Calculated properties

[r2SCAN+rVV10] orthorhombic ThTeF2 [No. 59], (011) surface plane: surface ionization potential (same functional as the slab calculation) = 5.05 eV, surface electron affinity (EA) from the exchange-correlation functional used for the slab = 3.39 eV